{"formula": "Hf₅Al₃C", "sg": "P6₃/mcm, No. 193", "xc": "r2SCAN", "magnetic moment [μB/formula unit]": 0.00}
{"formula": "InZrSe₂", "sg": "R3̄m, No. 166", "xc": "r2SCAN+rVV10", "magnetic moment [μB per formula unit]": 0.00}
{"formula": "MnTaN2", "sg": "Cm", "xc": "r2SCAN", "remark": "the magnetic order is undecided", "magnetic moment per formula unit [μB]": 4.01}
{"formula": "CoFe", "sg": "P3̄m1, No. 164", "xc": "PBEsol", "remark": "not the ground state", "magnetic moment [μB per formula unit]": 1.00}
{"formula": "orthorhombic Cu₃Ge", "xc": "r2SCAN", "net magnetic moment [μB per formula unit]": 0.00}
{"formula": "V₃Br₈", "sg": "R3̄m, No. 166", "xc": "r2SCAN+U+rVV10", "magnetic moment per formula unit [μB]": 7.00}
{"formula": "FrCo5Se8", "sg": "C2/m", "xc": "r2SCAN", "net moment m per formula unit [μ_B]": 0.00}
{"formula": "CaWN2", "sg": "P-6m2", "xc": "r2SCAN", "net moment m per formula unit [μ_B]": 0.00}